According to DFT (r2SCAN), La3MnAl3Sn2 in P-62m has a compression modulus of 64 GPa.
At the DFT (r2SCAN) level, the magnesium zinc oxide MgZn7O8 in Cm shows a compression modulus of 147 GPa.
At the DFT (r2SCAN) level, the calcium iron ruthenium germanide CaFeRuGe2 in I-4m2 shows a compression modulus of 106 GPa.
At the DFT (r2SCAN) level, intermetallic Sc4Mg3Au in P4/mmm shows a compression modulus of 62 GPa.
According to DFT (r2SCAN), Er5S7 in C2/m has a compression modulus of 87 GPa.
According to PET-MAD-S 1.6 (machine-learned potential), B4NP2As in P3m1 has a compression modulus of 170 GPa.
According to DFT (LDA), intermetallic Zr2HgAl in P4/mmm has a compression modulus of 128 GPa.
According to r2SCAN+rVV10, the palladium tin silicide Pd4SnSi in Pmc21 has a compression modulus of 163 GPa.
According to SevenNet-0 (machine-learned potential), Hf3Zr2C2N3 in R3m has a compression modulus of 252 GPa.
At the DFT (r2SCAN) level, Zr2SiAs3 in P-4m2 shows a compression modulus of 120 GPa.
According to r2SCAN+D4, the tantalum telluride Ta2Te3 in C2/m has a compression modulus of 39 GPa.
According to DFT (r2SCAN), the neodymium gallium oxide Nd3GaO6 in Cmc21 has a compression modulus of 137 GPa.
According to DFT (r2SCAN), ScPd2Zn in P4/mmm has a compression modulus of 136 GPa.
At the PET-MAD-S 1.6 (machine-learned potential) level, La2CuAuZn4Ge2 in Amm2 shows a compression modulus of 83 GPa.
At the DFT (r2SCAN) level, the scandium sulfide Sc3S2 in R-3m (without spin polarization) shows a compression modulus of 89 GPa.
According to DFT (r2SCAN), Fe2NiAl3 in Pmmm has a compression modulus of 133 GPa.